Computed values

Mn2Ni4Zn2C in I4/mmm by r²SCAN => B0 165 GPa
CsKTe5 in Cm, No. 8 by r2SCAN+rVV10 => B0 18 GPa
Ba2PbB6O12 in R-3c by r2SCAN+rVV10 => B0 54 GPa
Ni5In in Cmmm, No. 65 by r²SCAN => B0 181 GPa